HfCo4Ir (space group F-43m) | r2SCAN | Hf 5d PDOS at EF (states/eV/Hf atom) 0.68 | Co 3d PDOS at EF (states/eV/Co atom) 0.70 | Ir 5d PDOS at EF (states/eV/Ir atom) 0.39
Ti2InN (space group P63/mmc) | r2SCAN | Ti 3d PDOS at EF (states/eV/Ti atom) 0.97 | In 5s PDOS at EF (states/eV/In atom) 0.011 | In 5p PDOS at EF (states/eV/In atom) 0.14 | N 2p PDOS at EF (states/eV/N atom) 0.037
trigonal Ir₁₂Si₇Sr₂ (space group P3̄) | r2SCAN | Sr 4d PDOS at EF (states/eV/Sr atom) 0.26 | Ir 5d PDOS at EF (states/eV/Ir atom) 0.45 | Si 3p PDOS at EF (states/eV/Si atom) 0.20
Ba12PdAu6 (space group R-3) | r2SCAN | Ba 5d PDOS at EF (states/eV/Ba atom) 0.91 | Pd 4d PDOS at EF (states/eV/Pd atom) 0.038 | Au 5d PDOS at EF (states/eV/Au atom) 0.026
1T'-TaTe2 (space group C2/m) | r²SCAN+rVV10 | Ta 5d PDOS at EF (states/eV/Ta atom) 0.60 | Te 5s PDOS at EF (states/eV/Te atom) 0.009 | Te 5p PDOS at EF (states/eV/Te atom) 0.19
orthorhombic AuHfPt₂ (space group Pmmn) | r2SCAN | Hf 5d PDOS at EF (states/eV/Hf atom) 0.54 | Pt 5d PDOS at EF (states/eV/Pt atom) 0.17 | Au 5d PDOS at EF (states/eV/Au atom) 0.091
hexagonal BiLaRh (space group P6̄2m) | r2SCAN | La 5d PDOS at EF (states/eV/La atom) 0.28 | La 4f PDOS at EF (states/eV/La atom) 0.041 | Rh 4d PDOS at EF (states/eV/Rh atom) 0.48 | Bi 6s PDOS at EF (states/eV/Bi atom) 0.077 | Bi 6p PDOS at EF (states/eV/Bi atom) 0.29
orthorhombic RhSc₈Sn₂ (space group Immm) | r2SCAN | Sc 3d PDOS at EF (states/eV/Sc atom) 0.76 | Rh 4d PDOS at EF (states/eV/Rh atom) 0.21 | Sn 5s PDOS at EF (states/eV/Sn atom) 0.009 | Sn 5p PDOS at EF (states/eV/Sn atom) 0.11
hexagonal Co₃Ga₂Ho (space group P6/mmm) | r2SCAN | Ho 5d PDOS at EF (states/eV/Ho atom) 0.35 | Co 3d PDOS at EF (states/eV/Co atom) 0.70 | Ga 4s PDOS at EF (states/eV/Ga atom) 0.020 | Ga 4p PDOS at EF (states/eV/Ga atom) 0.23
trigonal Al₃La₉N₂ (space group P3̄m1) | r2SCAN | La 5d PDOS at EF (states/eV/La atom) 0.73 | La 4f PDOS at EF (states/eV/La atom) 0.082 | Al 3p PDOS at EF (states/eV/Al atom) 0.20 | N 2p PDOS at EF (states/eV/N atom) 0.047
tetragonal CaPtTi (space group P4/nmm) | r2SCAN | Ca 3d PDOS at EF (states/eV/Ca atom) 0.48 | Ti 3d PDOS at EF (states/eV/Ti atom) 1.15 | Pt 5d PDOS at EF (states/eV/Pt atom) 0.13
monoclinic K₂ScSe₄U (space group P2/m) | r²SCAN+rVV10 | Sc 3d PDOS at EF (states/eV/Sc atom) 0.17 | U 6d PDOS at EF (states/eV/U atom) 0.11 | U 5f PDOS at EF (states/eV/U atom) 0.18 | Se 4p PDOS at EF (states/eV/Se atom) 0.013
orthorhombic BMo₃ (space group Cmcm) | r2SCAN | Mo 4d PDOS at EF (states/eV/Mo atom) 0.76 | B 2p PDOS at EF (states/eV/B atom) 0.091
orthorhombic Ga₅La₂Ru₃ (space group Ibam) | r2SCAN | La 5d PDOS at EF (states/eV/La atom) 0.54 | La 4f PDOS at EF (states/eV/La atom) 0.068 | Ru 4d PDOS at EF (states/eV/Ru atom) 0.79 | Ga 4s PDOS at EF (states/eV/Ga atom) 0.036 | Ga 4p PDOS at EF (states/eV/Ga atom) 0.33
orthorhombic MnSi₂Ti (space group Immm) | r2SCAN | Ti 3d PDOS at EF (states/eV/Ti atom) 0.69 | Mn 3d PDOS at EF (states/eV/Mn atom) 0.66 | Si 3p PDOS at EF (states/eV/Si atom) 0.11
hexagonal Al₂La₆Pd (space group P6̄2m) | r2SCAN | La 5d PDOS at EF (states/eV/La atom) 1.11 | La 4f PDOS at EF (states/eV/La atom) 0.13 | Pd 4d PDOS at EF (states/eV/Pd atom) 0.096 | Al 3p PDOS at EF (states/eV/Al atom) 0.66